Computed values

Ta2V0.083Ni0.917O6 in P42/mnm, random alloy by r²SCAN+U -> ΔE_mix 0.2 meV atom⁻¹, alloy interaction parameter 0.023 eV per shared site, density ρ 8.39 g cm⁻³, relative volume of mixing ΔV_mix/V_Vegard 0.0 %
Sr1.8Ca0.2CuO3 in Immm, random alloy by r2SCAN meta-GGA -> ΔE_mix 5.5 meV atom⁻¹, alloy interaction parameter 0.183 eV per shared site, net spin moment ms 0.00 μB per atom, density ρ 5.38 g cm⁻³, relative volume of mixing ΔV_mix/V_Vegard 0.1 %
Nb₀.₅Ta₁.₅Se₃ in P2₁/m, No. 11, statistically disordered mixed crystal by r2SCAN meta-GGA -> ΔE_mix -8.9 meV atom⁻¹, alloy interaction parameter -0.119 eV per shared site, density ρ 8.97 g cm⁻³, relative volume of mixing ΔV_mix/V_Vegard 0.6 %
Gd₀.₁₂₅Lu₀.₈₇₅TaO₄ in P2/c, No. 13, statistically disordered mixed crystal by r2SCAN meta-GGA -> ΔE_mix 1.3 meV atom⁻¹, alloy interaction parameter 0.073 eV per shared site, net spin moment ms 0.00 μB per atom, density ρ 9.65 g cm⁻³, relative volume of mixing ΔV_mix/V_Vegard 0.0 %